{"compound": "Sn2Sc5Si2", "space_group": "Cmce", "method": "DFT-r2SCAN", "ε″ (interband, 3 eV)": 13, "ε″ (interband, 5 eV)": 9.9}